DFT results

crystal	method	result
Cmcm TiSi2(010) on Fm-3m ZrN(100)	r2SCAN+rVV10	shortest distance across 2.83 Å
hexagonal Ti(0001) on a monoclinic MnPS3(001) substrate	r2SCAN+rVV10	shortest distance across 2.34 Å
cubic TmIn3(110) on an orthorhombic YScO3(100) substrate	r2SCAN+rVV10	shortest distance across 2.14 Å; interface dipole 0.961 eV
I4/mmm WSi2(101) on P21/c Ba2TiO4(010)	r2SCAN+rVV10	shortest distance across 1.67 Å; interface dipole 2.48 eV
cubic LaZn(100) on a rhombohedral Ba3V2O8(01-12) substrate	r2SCAN+rVV10	shortest distance across 2.29 Å; interface dipole 0.93 eV
rhombohedral NaErS2(10-14) on a SiO2(001) [P41212] substrate	r2SCAN+rVV10	shortest distance across 2.08 Å
P6/mmm HfB2(0001) on F-43m HoAuSn(110)	r2SCAN+rVV10	shortest distance across 2.81 Å; interface dipole 0.869 eV
cubic KF(100) on a SiO2(001) [P43212] substrate	r2SCAN+rVV10	shortest distance across 1.61 Å
cubic TbMg(100) on a tetragonal BaCu2O2(001) substrate	r2SCAN+rVV10	shortest distance across 2.09 Å; interface dipole 1.06 eV
Fd-3m Si(100) on P4/nmm BiOF(001)	r2SCAN+rVV10	shortest distance across 1.83 Å; interface dipole 1.79 eV
P21/m Nb2Se3(10-1) on P213 RuSi(100)	r2SCAN+rVV10	shortest distance across 2.35 Å; interface dipole 0.13 eV
tetragonal TiAl3(001) on a trigonal Mg3Sb2(0001) substrate	r2SCAN+rVV10	shortest distance across 2.80 Å; interface dipole 1.53 eV